First-principles data

Q: What does GGA-PBEsol give for strontium silicofluoride (R3̄)?
A: The cell volume (hexagonal axes, Z = 3) is 411.3 Å³.

Q: What does r2SCAN meta-GGA give for Ti₆CSb (R3̄)?
A: The cell volume V (hexagonal axes) is 389.6 Å³ and the number of formula units Z is 3.

Task: estimate the GGA-PBEsol result for silver indium ditelluride chalcopyrite.
Answer: conventional cell volume (16 atoms) 528.1 Å³

Q: What does HSE06 hybrid DFT give for Cd₃HgS₄ (cadmium mercury sulfide) (R3m)?
A: The unit cell volume (hexagonal axes) is 614.6 Å³, the number of formula units Z is 3 and the volume per atom is 25.61 Å³.